DFT results

MgCu2Zn2 (R-3m) by r2SCAN => Bader partial charge averaged over Mg sites 1.59 e, Bader partial charge averaged over Cu sites -0.57 e, Bader partial charge averaged over Zn sites -0.22 e
AgH3C5O3S (P-1) by r2SCAN => band gap pressure coefficient 14.9 meV/GPa, theoretical derivative of the band gap with respect to ln V -0.23 eV, theoretical direct-gap volume deformation potential aV 0.33 eV, incompressibility K 15.4 GPa